Li₃Hg₄ (space group I-43d) / r2SCAN+rVV10 / ρ_calc 10.00 g/cm^3 / E_hull (compound itself excluded from the hull) 78 meV/atom / atomisation energy per atom 1.38 eV/atom / DOS(E_F) 0.29 per eV per atom
LaSi (space group Cmcm) / r²SCAN / ρ_calc 5.35 g/cm^3 / atomisation energy per atom 5.11 eV/atom / DOS(E_F) 0.462 per eV per atom; vs measured: LaSi (orthorhombic, Pnma): density = 5.386 g/cm³ (X-ray density)